YCuSb$_{2}$ (101) surface [P4/nmm, No. 129], Sb-terminated, with CuSb beneath by r2SCAN -> scalar surface stress ½ Tr f (positive if tensile) 1.5 N/m
Pt12Si5 [I4/m], (110) surface, ending in Pt over Si by r2SCAN -> scalar surface stress ½ Tr f (positive if tensile) 2.3 N/m
atokite (Pd$_{3}$Sn), (111) face, Pd$_{3}$Sn-terminated, with Pd$_{3}$Sn beneath by r2SCAN -> scalar surface stress ½ Tr f (positive if tensile) 1.8 N/m
Au$_{2}$In (110) surface [I4/mmm, No. 139], Au$_{2}$In-terminated, with Au$_{2}$In beneath by r2SCAN -> scalar surface stress ½ Tr f (positive if tensile) 2.5 N/m
Ti$_{8}$GaC$_{4}$ (110) surface [I4/m, No. 87], terminated by a half layer of Ga, with Ti beneath by r2SCAN -> scalar surface stress ½ Tr f (positive if tensile) 2.1 N/m
CeNiAl$_{4}$ (100) surface [Cmcm, No. 63], CeNiAl$_{4}$-terminated, with CeNiAl$_{4}$ beneath by r2SCAN -> scalar surface stress ½ Tr f (positive if tensile) 1.7 N/m
La2AuSn2 [C2/m], (010) surface, ending in La2AuSn2 over La2AuSn2 by r2SCAN -> scalar surface stress ½ Tr f (positive if tensile) 0.5 N/m
ordered CoGa$_{0.75}$Al$_{0.25}$ (110) surface [P4/mmm, No. 123], Co$_{4}$Ga$_{3}$Al-terminated, with Co$_{4}$Ga$_{3}$Al beneath by r2SCAN -> scalar surface stress ½ Tr f (positive if tensile) 3.0 N/m